| Formula | Symmetry | Functional | Optical dielectric constant (real part, 633 nm) | ε2 at 633 nm |
|---|---|---|---|---|
| Co2FeGe | P4/mmm | r2SCAN meta-GGA | 5.5 | 30 |